Computed values

| Formula | Symmetry | Method | Result |
|---|---|---|---|
| CrMoY₂Si₂C | Cm, #8 | r²SCAN | elastic constant C46 11.3 GPa |
| Ti12CuGa3 | P4/mmm | r²SCAN | g(EF) 0.84 per eV per atom |